DFT results

HSEsol run on Ca3MgSe4 [P4/mmm] finished: calculated least direct gap = 2.83 eV, calculated band gap with spin-orbit coupling = 2.68 eV, density = 3.95 g/cm³, energy above competing phases = 33 meV/atom
r2SCAN+rVV10 run on Cs2CdI3Cl [Immm] finished: calculated least direct gap = 2.57 eV, calculated band gap with spin-orbit coupling = 2.18 eV
hybrid DFT (HSE06) run on Si7Se2 [I-4m2] finished: calculated least direct gap = 0.80 eV, calculated band gap with spin-orbit coupling = 0.77 eV
hybrid DFT (HSE06) run on ScNaTe2 [R-3m] finished: calculated least direct gap = 2.15 eV
r2SCAN+rVV10 run on Ag2PoI4 [I4/m] finished: calculated least direct gap = 1.79 eV, calculated band gap with spin-orbit coupling = 1.76 eV
r2SCAN+U run on V3Al5Be4O16 [Pm] finished: calculated least direct gap = 1.18 eV
hybrid DFT (HSE06) run on Cs2GeO2Se [P2_1/c] finished: calculated least direct gap = 3.95 eV, calculated band gap with spin-orbit coupling = 3.85 eV
hybrid DFT (HSE06) run on LiCaPuCl6 [P-31c] finished: calculated least direct gap = 3.67 eV
DFT (r2SCAN) run on HgCsAsO4 [P-1] finished: calculated least direct gap = 2.59 eV, calculated band gap with spin-orbit coupling = 2.43 eV
DFT (r2SCAN) run on SrIn2O4 [Fd-3m] finished: calculated least direct gap = 2.41 eV; vs experimental value: SrIn2O4 (tunnel structure, Pnma): band gap = 3.6 eV
hybrid DFT (HSE06) run on ordered TaFe2Ga0.5Al0.5 [P4/mmm] finished: calculated least direct gap = 1.78 eV
hybrid DFT (HSE06) run on orpiment (As2S3) finished: calculated least direct gap = 2.94 eV; vs experimental value: As2S3 (phase not stated): smallest direct gap = 2.8 eV (single crystal, absorption)
hybrid DFT (HSE06) run on RuGdSr2O6 [P2_1/c] finished: calculated least direct gap = 2.36 eV
hybrid DFT (HSE06) run on PtCs3O2 [Pnnm] finished: calculated least direct gap = 1.64 eV
HSE06+D3 run on Ag2RhSiSe5 [P21/m] finished: calculated least direct gap = 1.60 eV, density = 6.18 g/cm³
hybrid DFT (HSE06) run on NaH2AsO4·H2O [P2_12_12_1] finished: calculated least direct gap = 6.17 eV, calculated band gap with spin-orbit coupling = 6.13 eV
GW (G0W0@r2SCAN) run on RbSrCO3F [P-6m2] finished: calculated least direct gap = 7.59 eV, quasiparticle weight at valence top = 0.81, quasiparticle weight at conduction bottom = 0.89, calculated band gap with spin-orbit coupling = 7.59 eV, calculated least direct gap with spin-orbit coupling = 7.59 eV
r2SCAN+rVV10 run on CsB5O6(OH)4·2H2O [C2/c] finished: calculated least direct gap = 6.33 eV
hybrid DFT (HSE06) run on NpSc2Cs2S6 [C2/m] finished: calculated least direct gap = 3.01 eV
hybrid DFT (HSE06) run on C6H10FNO4 [P-1] finished: calculated least direct gap = 6.18 eV, calculated band gap with spin-orbit coupling = 6.16 eV
G0W0@HSE06 run on Li2Mo2O11Se2 [Pmn2_1], geometry optimized with r2SCAN finished: calculated least direct gap = 5.08 eV
hybrid DFT (HSE06) run on CaZn3O4 [Amm2] finished: calculated least direct gap = 2.87 eV, calculated band gap with spin-orbit coupling = 2.84 eV
HSE06+D3 run on VCu2Te2 [P-3m1] finished: calculated least direct gap = 2.11 eV, density = 7.30 g/cm³, energy above competing phases = 85 meV/atom
hybrid DFT (HSE06) run on C6H6ClN3 [P2_1/c] finished: calculated least direct gap = 4.01 eV, calculated band gap with spin-orbit coupling = 3.85 eV